DFT results

When RbMgZnBO₃Br₂ in R3 is calculated with vdW-DF-cx, the orientationally averaged effective hole mass (harmonic average) is 2.140 m_e. We ran r²SCAN with HSE06 band edges on N on O's site in Al2Ge2O7 in C2/c (site 8f at 0.1 0.08 0.1) and found that its transition level ε(+3/+2) measured from the VBM is 0.89 eV, its transition level ε(+3/+2) measured down from the CBM is 4.73 eV, its transition level ε(+2/+1) measured from the VBM is 1.17 eV, its transition level ε(+2/+1) measured down from the CBM is 4.46 eV, its transition level ε(+1/0) measured from the VBM is 1.52 eV and its donor ionization energy (+1/0) is 4.11 eV. We ran DFT-r2SCAN on YGa₂ in contact with InGaP₂(001) and found that its interface energy per unit area is -0.24 J/m^2. We ran r²SCAN with spin–orbit coupling on negative charge carriers (e⁻) in magnesium gallium sulfide Mg₃Ga₂S₆ in R3 and found that its thermopower at 900 K for a doping level of 1e+18 cm⁻³ is -518 μV/K, its thermopower at 900 K for a doping level of 1e+19 cm⁻³ is -322 μV/K and its thermopower at 900 K for a doping level of 1e+20 cm⁻³ is -146 μV/K.